First-principles data

Cs2AgBiCl6 double perovskite in Fm-3m; PBEsol; volume of the unit cell (Z = 4): 1216 Å³
MoAs in I41md, #109; PBEsol; volume of the unit cell (8 atoms): 127.2 Å³; volume per atom: 15.90 Å³
SrAu3Ga4 in P4/mmm, #123; r2SCAN; volume of the unit cell (8 atoms): 165.2 Å³
elpasolite Rb2NaInF6; PET-OMAD-S (machine-learned potential); volume of the unit cell (40 atoms): 658.5 Å³; volume per atom: 16.46 Å³
Zr3C2Sb2 in P-3m1, #164; r2SCAN; volume of the unit cell: 141.4 Å³; number of formula units Z: 1
Zr8C3N2 in C2/m, #12; r2SCAN+rVV10; volume of the unit cell (Z = 2): 404.3 Å³
Ca2GeP2 in Cmc21; PET-OMat-S (machine-learned potential); volume of the unit cell: 455.7 Å³; number of atoms in the cell: 20
Sc4GaSeS2 in P2/m, #10; r2SCAN+rVV10; volume of the unit cell (Z = 1): 152.1 Å³
BaIn2Te2 in R-3m, #166; optB86b-vdW; volume of the unit cell (hexagonal axes): 546.0 Å³; number of atoms in the cell: 15; volume per atom: 36.40 Å³
BAl2As2Sb in Cm, #8; PBE; volume of the unit cell: 262.8 Å³; number of atoms in the cell: 12
Gd3Sn2Si in Cmcm, #63; r2SCAN; volume of the unit cell: 630.2 Å³; number of atoms in the cell: 24
Y6As2PSb3 in C2/m, #12; HSE06; volume of the unit cell (Z = 2): 640.0 Å³
MgCd4ZnSe6 in Pm, #6; MACE-MPA-0 (machine-learned potential); volume of the unit cell (12 atoms): 342.3 Å³
YAgS2 in C2/m, #12; PET-OMAD-S (machine-learned potential); volume of the unit cell: 358.1 Å³; number of formula units Z: 4
Zn2GeTe4 in I-4, #82; r2SCAN+rVV10; volume of the unit cell: 415.9 Å³; number of atoms in the cell: 14
Li4In7AlGe4Sb4 in P3m1; r2SCAN+rVV10; volume of the unit cell: 512.6 Å³; number of atoms in the cell: 20; volume per atom: 25.63 Å³
In2Ga5AlN8 in Cm, #8; PET-OMat-S+D3(BJ) (machine-learned potential); volume of the unit cell: 394.7 Å³; number of atoms in the cell: 32
La2Pd2O5 in P42/m, #84; r2SCAN; volume of the unit cell: 253.3 Å³; number of atoms in the cell: 18
MnIr2Ge in Fm-3m, #225; vdW-DF2; volume of the unit cell (16 atoms): 250.2 Å³
MgRhSb in Pnma; r2SCAN+rVV10; volume of the unit cell: 224.2 Å³; number of formula units Z: 4; volume per atom: 18.68 Å³
TaPt3 in Pm-3m, #221; PBEsol; volume of the unit cell (4 atoms): 61.63 Å³; volume per atom: 15.41 Å³
Li2TaSbO6 in R3, #146; PBEsol; volume of the unit cell (hexagonal axes): 313.3 Å³; number of atoms in the cell: 30
NiCd in P-6m2; LDA (remark: doubtful); volume of the unit cell (Z = 1): 28.65 Å³
KNa2PuCl6 in R3, #146; r2SCAN+rVV10; volume of the unit cell (hexagonal axes): 841.2 Å³; number of atoms in the cell: 30